Calculated properties

RuIr3Co (C2/m) | LDA | magnetic moment: 1.49 μB per formula unit
LiCr$_5$Se$_8$ (#8) | r²SCAN | magnetic moment: 15.00 μB per formula unit
AgAuAs2Te2 (P21/c) | r²SCAN+rVV10 | magnetic moment: 0.00 μB per formula unit
FeNi (#141) | r²SCAN | magnetic moment: 3.7 μB per formula unit
Th$_5$OsTe$_4$ (#83) | r²SCAN+rVV10 (remark: the magnetic order is undecided) | magnetic moment: 2.28 μB per formula unit
ZnSn$_2$Sb$_2$ (#5) | HSE06+D3 | magnetic moment: 0.00 μB per formula unit
ErMn2H6 (F-43m) | r²SCAN (remark: 4f moments left out) | magnetic moment: 0.00 μB per formula unit
half-Heusler ErNiSb (#216) | r²SCAN (remark: other calculations of this phase find no net moment) | magnetic moment: 2.99 μB per formula unit
Sr$_4$HfZrO$_8$ (#65) | r²SCAN | magnetic moment: 0.00 μB per formula unit
Ti$_2$CrB$_6$ (#191) | r²SCAN | magnetic moment: 2.02 μB per formula unit
MgZn$_3$Se$_4$ (#215) | r²SCAN+rVV10 | magnetic moment: 0.00 μB per formula unit
Rb2Pu3ZrO12 (Cm) | r²SCAN | magnetic moment: 6.00 μB per formula unit
CuSbS3 (R-3) | HSE06+D3 | magnetic moment: 0.00 μB per formula unit
tin tungstate (#52) | r²SCAN | magnetic moment: 0.00 μB per formula unit
CrB2 (P63/mmc) | r²SCAN | magnetic moment: 0.00 μB per formula unit
NiMnTeO$_6$ (#102) | r²SCAN+U | magnetic moment: 5.00 μB per formula unit
Zr4CoP (P4/mcc) | r²SCAN | magnetic moment: 0.1 μB per formula unit
NiCu$_3$ (#65) | r²SCAN (remark: the magnetic order is undecided) | magnetic moment: 0.33 μB per formula unit
Hg3Cd4O6(OH)Cl (C2/m) | r²SCAN+rVV10 | magnetic moment: 0.00 μB per formula unit
manganese carbodiimide (#166) | r²SCAN | magnetic moment: 0.00 μB per formula unit
CuCoRhF$_6$ (#7) | r²SCAN+U | magnetic moment: 0.00 μB per formula unit
Rb$_2$KNiF$_5$ (#127) | PBE+U (remark: another spin order may be lower) | magnetic moment: 2.00 μB per formula unit
ZnGa$_{12}$As$_2$Te$_{13}$ (#8) | r²SCAN+rVV10 | magnetic moment: 0.00 μB per formula unit
Ta$_2$MnRu$_3$ (#123) | GGA-PBEsol (remark: other calculations of this phase find no net moment) | magnetic moment: 4.41 μB per formula unit
GdNbVN$_4$ (#36) | r²SCAN | magnetic moment: 0.00 μB per formula unit
NaAgO$_2$ (#15) | r²SCAN | magnetic moment: 0.00 μB per formula unit
Ti$_2$ZrVO$_8$ (#21) | HSE (remark: another spin order may be lower) | magnetic moment: 1.00 μB per formula unit
Ba$_3$CaTiWO$_9$ (#186) | HSE | magnetic moment: 0.00 μB per formula unit
HfTa$_3$VC$_5$ (#8) | r²SCAN | magnetic moment: 0.00 μB per formula unit
iron(II) oxide (#119) | r²SCAN+U | magnetic moment: 0.00 μB per formula unit
CsCu$_2$VSe$_4$ (#40) | r²SCAN | magnetic moment: 0.00 μB per formula unit
Cs2NaPuCl6 (Fm-3m) | r²SCAN+U | magnetic moment: 5.0 μB per formula unit